Simulation summary

1. Ti<sub>3</sub>Mo<sub>5</sub> [Im-3m]: DFT (r2SCAN) total EPC strength λ 1.280, electronic mean free path at T = 300 K 2.516 nm
2. MgSc<sub>2</sub>Cd [Fm-3m], same cell size and shape as MgSc<sub>2</sub>In: DFT (r2SCAN) total EPC strength λ 0.215, electronic mean free path at T = 300 K 5.641 nm
3. MgAgAl [Cmcm], same cell size and shape as MgCuAl: DFT (r2SCAN) (remark: doubtful: a control may not isolate what it is meant to, or may not be quite as described) total EPC strength λ 0.461, electronic mean free path at T = 300 K 11.25 nm